* VW2CN2 [C2], at 5 GPa: r2SCAN longest distance from C to its first shell of neighbours 2.160 Å, change in volume -1.252 %